First-principles data

Calculations on hexagonal cadmium monosulfide (P63mc, #186) with SevenNet-l3i5 (machine-learned potential) yield a unit cell volume of 838.7 Å³ and a number of atoms in the cell of 32.
Calculations on rhombohedral NdNi4Sr2 (R-3m, #166) with DFT (r2SCAN) yield a unit cell volume (hexagonal axes, Z = 3) of 505.9 Å³.
Calculations on triclinic HInS (P-1, #2) with HSE06+D3 yield a unit cell volume of 136.0 Å³ and a number of atoms in the cell of 6.
Calculations on rhombohedral AsF8Sc (R-3m, #166) with r²SCAN+rVV10 yield a unit cell volume (hexagonal axes) of 354.6 Å³, a number of formula units Z of 3 and a volume per atom of 11.82 Å³.
Calculations on monoclinic AgMgSr2 (P21/m, #11) with WC yield a unit cell volume (Z = 2) of 266.6 Å³.
Calculations on tetragonal AgTi2 (I4/mmm, #139) with DFT-PBEsol yield a unit cell volume of 99.60 Å³ and a number of atoms in the cell of 6.
Calculations on trigonal BiCl6MgRb (P312, #149) with SCAN yield a unit cell volume of 286.9 Å³ and a number of formula units Z of 1.
Calculations on orthorhombic O6Pd3Zn (Cmmm, #65) with DFT (r2SCAN) yield a unit cell volume (Z = 2) of 219.4 Å³ and a volume per atom of 10.97 Å³.
Calculations on 4H-copper with MACE-MPA-0 (machine-learned potential) yield a unit cell volume (4 atoms) of 48.18 Å³ and a volume per atom of 12.05 Å³.
Calculations on orthorhombic AgInZr2 (Pmmm, #47) with DFT (LDA) yield a unit cell volume of 78.41 Å³ and a number of atoms in the cell of 4.
Calculations on tetragonal CuIn3La4 (P4/mmm, #123) with DFT (r2SCAN) yield a unit cell volume (Z = 1) of 233.2 Å³.
Calculations on cubic rubidium dibromoiodate (Pa-3, #205) with r²SCAN+rVV10 yield a unit cell volume (Z = 4) of 610.9 Å³.